Calculated properties

Compound & Space group & System & Method & Surface energy [J/m²] \\
\hline
Ti2Nb & P6/mmm & (11-20) surface & r²SCAN & 2.19 \\